## Ba6Te5Se in C2/m, electron carriers
r2SCAN + spin-orbit coupling results
Seebeck coefficient α for a doping density of 1e+18/cm³ at 300 K: -492 μV/K
Seebeck coefficient α for a doping density of 1e+19/cm³ at 300 K: -296 μV/K
Seebeck coefficient α for a doping density of 1e+20/cm³ at 300 K: -122 μV/K
Seebeck coefficient α for a doping density of 1e+21/cm³ at 300 K: -26 μV/K

## lithium caesium sulphate in F-43m
GGA-PBEsol results
remark: without LO-TO splitting
highest-frequency Γ mode without LO–TO splitting: 1104 1/cm

## V-Mo compound V11Mo in Immm, +1.5% uniaxial strain along [010]
GGA-PBEsol results
N(E) within ~0.4 eV of EF: 1.513 states/eV per atom
E_strain: 1.976 meV per atom
uniaxial stress σ (positive in tension): 3.105 GPa

## Pb4HgSe5 (lead mercury selenide) in C2/m
r2SCAN meta-GGA results
hole eff. mass (directional harmonic avg.): 0.238 m0

## Mg3HgO4 (magnesium mercury oxide) in Pmn21
r2SCAN meta-GGA results
⟨V_Bader⟩(Mg): 5.1 Å^3
⟨V_Bader⟩(Hg): 21.3 Å^3
⟨V_Bader⟩(O): 17.0 Å^3

## Fe-Cu-Al compound FeCuAl2 in P4/mmm
r2SCAN meta-GGA results
⟨V_Bader⟩(Fe): 19.1 Å^3
⟨V_Bader⟩(Cu): 17.1 Å^3
⟨V_Bader⟩(Al): 6.7 Å^3

## γ′-Fe3PtN, neutral Fe vacancy (V(Fe)), Fe-rich
r2SCAN meta-GGA results
energy of formation: 0.79 eV

## SrIrGe2 (strontium iridium germanide) in R-3m
GGA-PBEsol results
N(E) within ~0.2 eV of EF: 0.580 states/eV per atom
avg. Fermi velocity vF: 4.126 10⁵ m/s
Voigt–Reuss–Hill shear modulus: 33.46 GPa
VRH Young's modulus: 88.78 GPa
C11: 178.8 GPa
C12: 92.32 GPa

## V3O5F in Pc
r2SCAN+U results
shear modulus G: 100 GPa
elastic modulus: 260 GPa
Poisson's ratio (μ): 0.29
volumetric mass density: 4.55 g cm⁻³
bulk modulus −V(∂P/∂V): 207 GPa
universal anisotropy index (5G_V/GR + KV/KR − 6): 0.80

## Ti2Ge (titanium germanide) in I4/mcm
r2SCAN meta-GGA results
net magnetic moment μ: 0.00 μB per atom

## In6AlP7 (indium aluminum phosphide) in I-4m2
r2SCAN meta-GGA results
formation energy per atom: -0.42 eV/atom

## Hg2GeSiAs4 in I-4, at 600 K
r2SCAN+rVV10 results
κL,a: 0.50 W/(m K)
b-direction phonon thermal conductivity kph: 0.50 W/(m K)
phonon thermal conductivity parallel to c: 0.45 W/(m K)

## Ga7BN8 in Cm
HSE06 with spin-orbit coupling where it matters, averaged at 300 K, over all directions results
average hole effective mass (HSE06): 1.69 m0

## Sc-Li-Cu compound Sc4LiCu in Cmmm
r2SCAN meta-GGA results
volume per atom: 20.6 Å³/atom

## CaFeRuB2 in I-4m2
r2SCAN meta-GGA results
Fe atomic magnetic moment μ(Fe): 1.87 Bohr magnetons
Ru atomic magnetic moment μ(Ru): 0.14 Bohr magnetons
B atomic magnetic moment μ(B): -0.08 Bohr magnetons

## Ti-Bi compound Ti2Bi in I4/mmm, +2% biaxial strain in the (100) plane
r2SCAN meta-GGA results
volume per atom: 20.7 Å³/atom

## Sr2BiVO6 (strontium bismuth vanadium oxide) in Cmc21
r2SCAN meta-GGA results
dimensionless Fröhlich hole–phonon coupling constant: 9.25
average longitudinal optical (LO) phonon energy: 48 meV

## Hf-Pd-Cu compound HfPd6Cu in P4/mmm
r2SCAN meta-GGA results
Re εr at 633 nm wavelength: 8.6
imaginary part of the dielectric function at 633 nm: 19

## SrCuSe2 in P4/mmm
r2SCAN meta-GGA results
volumetric mass density: 5.110 g cm⁻³
nearest-neighbor distance averaged over all atoms: 2.643 Å
a-axis lattice constant: 4.900 Å
lattice parameter c: 4.183 Å
mean bond length between the Se site and its 2 nearest neighbours: 2.450 Å

## Ti4SiC2 in Cmcm
r2SCAN meta-GGA results
shear modulus G: 123 GPa
elastic modulus: 303 GPa
Poisson's ratio (μ): 0.23
volumetric mass density: 4.55 g cm⁻³
bulk modulus −V(∂P/∂V): 189 GPa
universal anisotropy index (5G_V/GR + KV/KR − 6): 0.36

## Rb3BaPu2O9 in Cm
r2SCAN+U results
net μ_spin (SOC): 0.92 μB per formula unit

## Ca5MgCu4 in C2/m
r2SCAN meta-GGA results
calcium 3d density of states at the Fermi energy per eV per calcium atom: 0.57
copper 3d density of states at the Fermi energy per eV per copper atom: 0.055

## SnO2 in Ama2
HSE06+BSE results
lowest direct exciton binding energy: 1.081 eV
lowest dipole-allowed exciton energy: 2.938 eV
onset of the high-absorption region (α ≥ 10/μm): 2.837 eV
reflectivity at 589 nm: 10.02 %
n(589 nm): 1.926
lab value: SnO2 (rutile, P42/mnm): exciton binding energy 0.033 eV (single crystal, 1.3 K, Rydberg of series n = 2 to 5, exciton absorption series), refractive index 2.006

## Ca-Mg-Pd-Sn compound Ca2MgPd4Sn3 in P-4m2
r2SCAN meta-GGA results
product of resistivity and electron mean free path along the least favourable axis: 20.8 ×10⁻¹⁶ Ω m²